Simulation summary

crystal, symmetry, method, bulk modulus B [GPa]
FeRhCo4, "Amm2, orthorhombic", PBEsol, 211
RuOs2O6, Pnnm, r2SCAN, 284
La5InTe4, "I4/m, tetragonal", r2SCAN+rVV10, 56
Ga2SiSe, "I-42d, tetragonal", PBEsol, 63
Sr2CaF6, Immm, r2SCAN, 79
ScIn2CrO6, "R3, rhombohedral", r2SCAN+U, 189
Ba3Bi4O9, "R32, rhombohedral", r2SCAN, 34
ScPdZnIn, "F-43m, cubic", r2SCAN, 108